Computed values

Na$_{2}$C$_{2}$O$_{5}$ (space group P2$_{1}$, No. 4) was studied in r2SCAN meta-GGA, where its calculated bandgap equals 5.90 eV.

Within r2SCAN meta-GGA, Cu$_{2}$Fe(CN)$_{4}$ (space group C2/m, No. 12) is found to have a calculated bandgap of 0.79 eV.

Zn$_{4}$S$_{3}$O (space group P$\bar{4}$3m, No. 215) was studied in DFT (PBEsol), where its calculated bandgap equals 1.01 eV.

ScAsP$_{4}$ (space group P2$_{1}$/m, No. 11) was studied in HSE06 hybrid DFT, where its calculated bandgap equals 0.81 eV.

Within HSE06+D3, gallium tribromide (GaBr$_{3}$) (space group P2$_{1}$/c, No. 14) is found to have a calculated bandgap of 4.48 eV.

Measurements on unstrained LaC2 (tI6 (CaC2 type), I4/mmm) find a band gap of 0 eV (a metal, no gap). Within r2SCAN meta-GGA, tetragonal lanthanum dicarbide (space group I4/mmm, No. 139) (-1% biaxial strain in the (001) plane) is found to have a calculated bandgap of 0.00 eV.

Li$_{3}$AuS$_{2}$ (space group Ibam, No. 72) was studied in HSE06 hybrid DFT, where its calculated bandgap equals 2.74 eV.

As measured, LiF (Fm-3m) at ambient pressure has a band gap of 14.0 eV. LiF (space group Fm-3m) (at 4.5 GPa) was studied in HSE06@PBE, where its calculated bandgap equals 11.91 eV.

Within GW (G0W0 from PBE), K2S (space group Fm-3m) is found to have a calculated bandgap of 4.22 eV.

Within DFT (PBEsol), ordered LiTa$_{0.5}$Nb$_{0.5}$O$_{3}$(11$\bar{2}$0) (space group R$\bar{3}$, No. 148) (5.2 Å film) (remark: doubtful: the cells may differ in a second way, such as a distortion that only some of them made, so their differences needn't come from the stated change) is found to have a calculated bandgap of 3.40 eV.

Ga$_{2}$Sb$_{2}$Te$_{5}$ (space group P3m1, No. 156) was studied in r²SCAN+rVV10, where its calculated bandgap equals 0.41 eV.

Na2CuN (space group C2/c) was studied in HSE06 hybrid DFT, where its calculated bandgap equals 1.36 eV.